{"formula": "Zr5AgSb3 (zirconium silver antimonide)", "sg": "P63/mcm, No. 193", "case": "(10-11) surface plane, outermost layer Ag, subsurface Zr", "xc": "r²SCAN", "work function Φ [eV]": 3.66}
{"formula": "La2Fe2I (lanthanum iron iodide)", "sg": "P63/mmc, No. 194", "case": "(10-14) surface plane, outermost layer 2 La, subsurface Fe2I", "xc": "r²SCAN+rVV10", "work function Φ [eV]": 2.96}
{"formula": "intermetallic RuIr2Zn9", "sg": "P63/mmc, No. 194", "case": "(0001) surface plane", "xc": "r²SCAN", "work function Φ [eV]": 4.69}
{"formula": "Th2Re2Si2C", "sg": "C2/m, No. 12", "case": "(20-1) surface plane", "xc": "r²SCAN", "work function Φ [eV]": 2.98}
{"formula": "TaMoAs2 (tantalum molybdenum arsenide)", "sg": "P-3m1, No. 164", "case": "(10-10) surface plane, d_slab = 5.7 Å", "xc": "r²SCAN+SOC", "work function Φ [eV]": 4.67}
{"formula": "intermetallic CuAl8", "sg": "I4/mmm, No. 139", "case": "(110) surface plane, d_slab = 11.9 Å", "xc": "LDA", "work function Φ [eV]": 4.55}
{"formula": "intermetallic RhCu2", "sg": "P-3m1, No. 164", "case": "(10-10) surface plane, outermost layer half a plane of Rh, subsurface Cu", "xc": "r²SCAN", "work function Φ [eV]": 4.72}
{"formula": "intermetallic CaBi", "case": "thin film exposing the (10-10) face, ca. 13 Å thick", "xc": "SG4", "remark": "doubtful", "work function Φ [eV]": 2.69}
{"formula": "intermetallic Fe7Zn", "sg": "I4/mmm, No. 139", "case": "(110) surface plane, outermost layer 4 Fe, subsurface Fe3Zn", "xc": "r²SCAN", "work function Φ [eV]": 3.77}
{"formula": "intermetallic Mg3Pd", "sg": "P63/mmc, No. 194", "case": "(11-20) surface plane, d_slab = 4.6 Å", "xc": "SCAN+rVV10", "remark": "doubtful", "work function Φ [eV]": 3.53}
{"formula": "Pu2C3-type Th2C3", "case": "(110) surface plane", "xc": "r²SCAN", "work function Φ [eV]": 3.13}
{"formula": "SrP2 (strontium phosphide)", "sg": "P21/c, No. 14", "case": "(001) surface plane, outermost layer half a plane of Sr, subsurface P", "xc": "r²SCAN", "work function Φ [eV]": 3.48}
{"formula": "Sr4Ti4O11 (strontium titanium oxide)", "sg": "Amm2, No. 38", "case": "(011) surface plane, outermost layer half a plane of O, subsurface Sr2Ti2O", "xc": "r²SCAN", "work function Φ [eV]": 3.91}
{"formula": "intermetallic Li13Sn5", "sg": "P-3m1, No. 164", "case": "(10-10) surface plane, outermost layer half a plane of Li4Sn2, subsurface Li5Sn", "xc": "r²SCAN", "work function Φ [eV]": 3.43}
{"formula": "LaMgGe", "sg": "P4/nmm", "case": "(111) surface", "xc": "r²SCAN", "work function Φ [eV]": 3.62}
{"formula": "CaCu5-type LaNi5", "case": "(21-31) surface plane", "measured": "LaNi5 (phase not stated): work function 3.47 eV (1200 to 1450 K, thermionic, at maximum emission current, thermionic emission)", "xc": "r²SCAN", "work function Φ [eV]": 3.74}
{"formula": "Zr2TiTe6 (zirconium titanium telluride)", "case": "2D sheet", "xc": "GGA-PBEsol", "work function Φ [eV]": 4.90}
{"formula": "intermetallic Ti4NiIr3", "sg": "I4/mmm, No. 139", "case": "(101) surface plane, outermost layer Ti, subsurface Ir, Ti, Ir, Ti and Ir", "xc": "r²SCAN", "work function Φ [eV]": 3.45}
{"formula": "L12 Pt3Zn", "sg": "Pm-3m, No. 221", "case": "(110) surface plane, outermost layer PtZn, subsurface 2 Pt", "xc": "r²SCAN", "work function Φ [eV]": 5.00}
{"formula": "La5V3O7S6", "sg": "Pmmn, No. 59", "case": "(001) surface plane, outermost layer S, subsurface 2 La", "xc": "r²SCAN", "work function Φ [eV]": 3.97}
{"formula": "Fe3AlSi2 (iron aluminum silicide)", "sg": "P4/mmm, No. 123", "case": "(100) surface plane, outermost layer half a plane of AlSi2, subsurface 3 Fe", "xc": "r²SCAN", "work function Φ [eV]": 4.49}
{"formula": "Zr6C3N2", "sg": "C2/m, No. 12", "case": "(110) surface plane, d_slab = 14.1 Å", "xc": "r²SCAN+D3(BJ)", "work function Φ [eV]": 2.86}
{"formula": "NdMn2Si2 (neodymium manganese silicide)", "sg": "I4/mmm, No. 139", "case": "(103) surface plane, outermost layer Mn, subsurface Si", "xc": "r²SCAN", "work function Φ [eV]": 3.74}
{"formula": "intermetallic Ti2NbZn", "sg": "I4/mmm, No. 139", "case": "(112) surface plane", "xc": "r²SCAN+rVV10", "work function Φ [eV]": 4.48}